Computed values

At the DFT (r2SCAN) level, orthorhombic Mn3Co3Ga2 (space group #47) shows an elongation of the Wulff polyhedron of 1.02, a flatness of the crystal's equilibrium form of 1.05, a weighted surface energy γ̄ (Wulff shape) of 1.756 J m⁻², a ΔE_f (5 nm particle) of -0.028 eV/atom and an equilibrium morphology sphericity of 0.93.
At the hybrid DFT (HSE06) level, trigonal Ac2PH2Br (space group #164) shows a calculated electronic band gap of 2.28 eV.
According to r2SCAN+rVV10, monoclinic C10H10F6N2O4 (space group #14) has a first-neighbor distance r(H–N) of 1.04 Å, a first-neighbor distance r(C–H) of 1.08 Å, a first-neighbor distance r(C–O) of 1.24 Å, a first-neighbor distance r(C–F) of 1.34 Å and a shortest C–C distance of 1.39 Å.
At the r2SCAN+rVV10 level, CdBiSb (space group C2/m) shows a spectral width of the indefinite-permittivity range of 0.00 eV and a ⟨ε_2^inter⟩ (800–2500 nm) of 62.
According to r2SCAN + SOC, rhombohedral Zn5Se4S (space group #160) has an intrinsic S_aa(900 K) of -665 μV K⁻¹ and a thermopower S (undoped, c direction, 900 K) of -970 μV K⁻¹.
According to r2SCAN+rVV10, triclinic C14H24Cu2O18 (space group #2) has an average QTAIM atomic volume of Cu of 10.6 Å^3, an average QTAIM atomic volume of H of 2.4 Å^3, an average QTAIM atomic volume of C of 8.3 Å^3 and an average QTAIM atomic volume of O of 16.6 Å^3.
At the hybrid DFT (HSE06) level, a (110)-oriented surface of tetragonal Pb2SSe (space group #141) (8.5 Å film) (remark: doubtful: it includes the strain energy of another functional's geometry) shows a surface formation energy of 0.23 J m⁻².
At the hybrid DFT (HSE06) level, Bi incorporated on the Ta site (Bi_Ta) in a-Ta2O5 (remark: this method missed its lab check; a learned potential made the glass; only 3 of 6 sites gave a value) shows a σ of the vertical level E − E_V over sites, q = +1 → 0 of 0.88 eV, a σ of the vertical level E − E_V over sites, q = 0 → +1 of 0.22 eV and a σ of the vertical level E − E_V over sites, q = -3 → -2 of 0.30 eV.